compound; space group; theory; G-modulus [GPa]; Young modulus [GPa]; Poisson's ratio; density [g/cm³]; bulk modulus −V(∂P/∂V) [GPa]; universal elastic anisotropy (AU)
MgPt6Al5; C2/m; DFT (r2SCAN); 56.0; 153; 0.36; 12.6; 185; 2.6